Formula	Symmetry	Functional	Result
anti-CdI2-type Ag2F	-	LDA	unit-cell volume (Z = 1) 41.11 Å³; volume per atom 13.70 Å³
PdTe2	#164	r2SCAN+rVV10	unit-cell volume 73.66 Å³; number of formula units Z 1
Zn5SSe2Te2	#160	HSE06	unit-cell volume (hexagonal axes) 606.7 Å³; number of atoms in the cell 30; volume per atom 20.22 Å³
PbC11	#187	GFN1-xTB (tight binding)	unit-cell volume (12 atoms) 145.2 Å³
LaPd7P2	#139	r2SCAN	unit-cell volume (20 atoms) 333.0 Å³; volume per atom 16.65 Å³
Rh4Cu3Ag2	#44	r2SCAN	unit-cell volume (Z = 2) 249.8 Å³
AgMg2GaS4	#121	r2SCANh	unit-cell volume (Z = 2) 353.1 Å³
Mg2Pt5As2	#123	r2SCAN	unit-cell volume (Z = 1) 150.2 Å³; volume per atom 16.68 Å³
Pt2CuZn	#47	HISS+SOC	unit-cell volume (Z = 1) 55.09 Å³
NaAg3HfS4	#215	HSE06	unit-cell volume (Z = 1) 232.9 Å³
Sn2SeTe	C2/m	LDA	unit-cell volume 447.8 Å³; number of formula units Z 4; volume per atom 27.99 Å³
NiCo2Te4	#227	PBEsol	unit-cell volume 1135 Å³; number of formula units Z 8; volume per atom 20.26 Å³
TiZrNi	#107	vdW-DF3-opt2	unit-cell volume (6 atoms) 97.43 Å³; volume per atom 16.24 Å³
Mo2CSi	#166	PET-OMat-S (machine-learned potential)	unit-cell volume (hexagonal axes, Z = 3) 155.2 Å³
Sc2Hf8Sn2N9	#123	r2SCAN	unit-cell volume 289.4 Å³; number of formula units Z 1
K2Li2SSe	#99	r2SCAN+SOC	unit-cell volume 137.6 Å³; number of atoms in the cell 6
LaFePdSi2	I-4m2	r2SCAN	unit-cell volume 178.2 Å³; number of formula units Z 2; volume per atom 17.82 Å³
TlO4Cl	#216	PBE	unit-cell volume (24 atoms) 475.1 Å³
Hf2SbAsBi2	#99	optB88-vdW	unit-cell volume 156.8 Å³; number of formula units Z 1
CsBe4P3	P4/mmm	r2SCAN+rVV10	unit-cell volume (8 atoms) 135.1 Å³
TaHfC2	#166	PET-MAD-S 1.6 (machine-learned potential)	unit-cell volume (hexagonal axes, 12 atoms) 140.6 Å³
CaAl2Ge2	#164	r2SCAN	unit-cell volume 107.4 Å³; number of atoms in the cell 5
V2Au3P3	#59	r2SCAN+rVV10	unit-cell volume 485.4 Å³; number of atoms in the cell 32
LiCu3S3	#160	r2SCAN	unit-cell volume (hexagonal axes, 21 atoms) 381.8 Å³